DFT (PBEsol) gives CGe6Pb3 (space group #160) a unit cell volume (hexagonal axes) of 659.9 Å³ and a number of atoms in the cell of 30. PET-MAD-S 1.6 (machine-learned potential) gives GeLi6S8W (space group #111) a conventional cell volume of 428.0 Å³, a number of formula units Z of 1 and a volume per atom of 26.75 Å³. r2SCAN meta-GGA gives CaCl3Rb (space group #140) a cell volume of 603.5 Å³, a number of atoms in the cell of 20 and a volume per atom of 30.18 Å³. r2SCAN meta-GGA predicts that CuMg2Pt3 (space group #65) has a cell volume V of 176.4 Å³, a number of formula units Z of 2 and a volume per atom of 14.70 Å³. DFT (PBE) gives PdRu (space group #123) a conventional cell volume of 28.99 Å³ and a number of atoms in the cell of 2. DFT (PBEsol) gives LuO8ScV2 (space group #82) a volume of the unit cell of 257.6 Å³ and a number of formula units Z of 2. r2SCAN meta-GGA predicts that Pd6SiSr2 (space group #225) has a unit-cell volume (Z = 4) of 667.4 Å³. r2SCAN meta-GGA gives Ge6NiSc2 (space group #65) a cell volume of 311.4 Å³ and a number of atoms in the cell of 18. DFT (PBEsol) predicts that inverse trirutile O6V2W has a unit-cell volume of 184.3 Å³, a number of atoms in the cell of 18 and a volume per atom of 10.24 Å³. MACE-MPA-0 (machine-learned potential) predicts that PbSiGe2 (space group P3m1) has a unit cell volume (8 atoms) of 212.5 Å³. r2SCAN meta-GGA gives CaHf4O9 (space group #82) a unit cell volume of 329.8 Å³ and a number of formula units Z of 2. DFT (PBEsol) gives NdIr2 (space group Fd-3m) (remark: doubtful) a unit cell volume of 427.8 Å³ and a number of formula units Z of 8.